First-principles data

orthorhombic RhPd₅Au₆ (space group #71) was studied in DFT-r2SCAN, where its plasma frequency equals 4.83 eV, its r.m.s. Fermi speed equals 4.46 ×10⁵ m/s, its figure of merit ρ0λ equals 13.4 ×10⁻¹⁶ Ω m², its smallest intraband plasma frequency equals 4.76 eV, its max. plasma freq. equals 4.94 eV and its ρ × λ (best axis) equals 12.8 ×10⁻¹⁶ Ω m².
tetragonal CaHg₂ZnTe₄ (space group #121) was studied in r2SCAN+rVV10, where its ρ equals 6.04 g/cm^3 and its cohesive energy equals 2.49 eV/atom.
Within DFT-PBEsol, trigonal Cd₂Hg₂SSe₃ (space group #156) is found to have a lowest optical phonon frequency at Γ (imaginary shown as negative) of 20.18 cm-1.
Within DFT-HSE06, LuVO4 (space group Cmcm) is found to have a calculated minimum direct band gap of 4.868 eV. In the lab, LuVO4 (I41/amd) shows a band gap of 3.8 eV (single crystal).